crystal; symmetry; case; lab value; theory; remark; result
InGaMoO6; P321; -; -; DFT-r2SCAN; -; "ρ 6.19 g/cm^3; energy relative to competing phases 66 meV atom⁻¹; cohesive energy per atom 5.05 eV/atom"
cubic BiO₂; -; -; -; DFT-r2SCAN; -; "ρ 9.89 g/cm^3; energy relative to competing phases 190 meV atom⁻¹; cohesive energy per atom 3.57 eV/atom; density of states at the Fermi energy 0.68 per eV per atom"
CaFe₄V₂O₁₂; R3m; -; -; r²SCAN+U; -; "ρ 3.94 g/cm^3; energy relative to competing phases 54 meV atom⁻¹"
Sb₁₁Te₈₉ glass; -; -; -; r²SCAN+rVV10; -; "mass density 5.867 g/cm^3; elastic modulus 20.311 GPa; average atomic coordination 2.369; average bond length 2.875 Å; energy of formation ΔE_f 0.094 eV/atom"
In2TeS4; I4/m; -; -; r²SCAN+rVV10; -; "ρ 4.51 g/cm^3; energy relative to competing phases 48 meV atom⁻¹; cohesive energy per atom 3.38 eV/atom"
Y₅Si₃; I4/mcm; -; Y5Si3 (P63/mcm): density = 4.56 g/cm³ (X-ray); DFT-r2SCAN; -; "ρ 4.52 g/cm^3; energy relative to competing phases 62 meV atom⁻¹; cohesive energy per atom 5.05 eV/atom; density of states at the Fermi energy 0.93 per eV per atom"
Y₁₅C₁₉; P4/mnc; -; -; DFT-r2SCAN; -; "ρ 5.01 g/cm^3; energy relative to competing phases 4 meV atom⁻¹; cohesive energy per atom 6.54 eV/atom; density of states at the Fermi energy 0.25 per eV per atom"
AgZn2F6; P42/mnm; -; -; DFT-r2SCAN; -; "ρ 5.22 g/cm^3; energy relative to competing phases 38 meV atom⁻¹; cohesive energy per atom 3.36 eV/atom"
NaVMo2Se6; P63/mcm; -; -; DFT-r2SCAN; -; "ρ 5.38 g/cm^3; energy relative to competing phases 35 meV atom⁻¹; cohesive energy per atom 4.09 eV/atom"
Mn₃MoN₄; P4̄3m; -; -; DFT-r2SCAN; -; "ρ 5.37 g/cm^3; cohesive energy per atom 4.90 eV/atom"
LuAuSi; F4̄3m; -; -; DFT-r2SCAN; -; "ρ 10.50 g/cm^3; energy relative to competing phases 107 meV atom⁻¹; cohesive energy per atom 4.86 eV/atom"
non-crystalline Ni₅₄Co₂₇Zr₁₉; -; -; -; DFT-r2SCAN; a learned potential made the glass; mass density 8.47 g/cm^3
CoGeMoSe6; Pnma; -; -; r²SCAN+rVV10; -; "ρ 6.26 g/cm^3; energy relative to competing phases 82 meV atom⁻¹; cohesive energy per atom 3.86 eV/atom; density of states at the Fermi energy 0.29 per eV per atom"
C₆H₃O₄N₂Cl; P2₁/c; -; -; r²SCAN+rVV10; -; "ρ 1.78 g/cm^3; energy relative to competing phases 640 meV atom⁻¹; cohesive energy per atom 4.81 eV/atom"
Mn₃AlAs₃; C222₁; -; -; r²SCAN+rVV10; -; "ρ 4.69 g/cm^3; energy relative to competing phases 33 meV atom⁻¹; cohesive energy per atom 3.76 eV/atom"
MgPt₂Al; I4/mmm; -; -; DFT-r2SCAN; -; "ρ 12.42 g/cm^3; mean nearest-neighbor separation 2.700 Å; unit-cell parameter a 4.095 Å; lattice parameter c 7.039 Å; average distance from the Al site to its 12 nearest neighbors 2.765 Å"
non-crystalline Fe₆₆Zr₁₈B₁₆; -; -; -; DFT-r2SCAN; a learned potential made the glass; mass density 7.16 g/cm^3
YAlO₃; R3̄c; -; YAlO3 (perovskite, Pnma): density = 5.37 g/cm³ (single crystal); DFT-r2SCAN; -; "ρ 5.391 g/cm^3; mean nearest-neighbor separation 1.959 Å; unit-cell parameter a 5.260 Å; lattice parameter c 12.64 Å; average distance from the Y site to its 6 nearest neighbors 2.434 Å"
CsFe₂F₆; C2/m; -; -; r²SCAN+U; -; ρ 4.12 g/cm^3
CrPtF6; P-1; spins alternating (010) planes; -; DFT-PBEsol; -; "ρ 6.085 g/cm^3; mean nearest-neighbor separation 1.893 Å"
diamond-cubic Ge; Fd3̄m; -; density = 5.32 g/cm³ (diamond, 298 K), cohesive energy = 3.85 eV per atom (experimental); DFT-r2SCAN; -; "ρ 5.28 g/cm^3; energy relative to competing phases 1 meV atom⁻¹; cohesive energy per atom 3.88 eV/atom"
ZnAu₂SnTe₃S; Cm; -; -; r²SCAN+rVV10; -; "ρ 7.23 g/cm^3; energy relative to competing phases 191 meV atom⁻¹; cohesive energy per atom 3.08 eV/atom; density of states at the Fermi energy 0.02 per eV per atom"
Zr₀.₅₄Hf₀.₃₈Ba₀.₀₈O₁.₂₈N₀.₄₂₇ glass; -; -; -; r²SCAN+rVV10; a learned potential made the glass; mass density 7.06 g/cm^3
HfTa₃Pt₈; Immm; -; -; DFT-r2SCAN; -; "ρ 19.26 g/cm^3; mean nearest-neighbor separation 2.728 Å; unit-cell parameter a 4.804 Å; b lattice parameter 8.499 Å; lattice parameter c 9.637 Å; mean Hf–neighbor distance (10 nearest neighbors) 2.816 Å"
MnPtH₆; R3̄; -; -; DFT-HSE06; -; "ρ 6.145 g/cm^3; mean nearest-neighbor separation 1.674 Å; unit-cell parameter a 4.503 Å; lattice parameter c 11.82 Å; average distance from the H site to its 2 nearest neighbors 1.805 Å"
Al₂O₂(CO₃); Pca2₁; -; -; r²SCAN+rVV10; -; "ρ 2.96 g/cm^3; energy relative to competing phases -1 meV atom⁻¹; cohesive energy per atom 6.31 eV/atom"
Hf₅Ni; P4/mmm; -; -; DFT-r2SCAN; -; "ρ 13.12 g/cm^3; mean nearest-neighbor separation 2.938 Å; unit-cell parameter a 3.156 Å; lattice parameter c 12.09 Å; average distance from the Ni site to its 12 nearest neighbors 2.887 Å"
Ra₄CaHf₅O₁₅; R3̄m; -; -; DFT-r2SCAN; -; "ρ 9.36 g/cm^3; energy relative to competing phases 42 meV atom⁻¹; cohesive energy per atom 6.84 eV/atom"
Mg₂SiO₃(OH)₂; P31m; -; -; r²SCAN+rVV10; -; "ρ 2.71 g/cm^3; energy relative to competing phases 12 meV atom⁻¹; cohesive energy per atom 5.25 eV/atom"
amorphous Hf70Zr20Al10 oxide; -; -; -; r²SCAN+rVV10; a learned potential made the glass; mass density 8.25 g/cm^3
BaAuInO₄; P2/c; -; -; DFT-r2SCAN; -; "ρ 7.13 g/cm^3; energy relative to competing phases 170 meV atom⁻¹; cohesive energy per atom 4.27 eV/atom"
Mn13Pd7Ga; I4mm; -; -; DFT-r2SCAN; -; "ρ 8.21 g/cm^3; energy relative to competing phases 37 meV atom⁻¹; cohesive energy per atom 3.86 eV/atom; density of states at the Fermi energy 0.30 per eV per atom"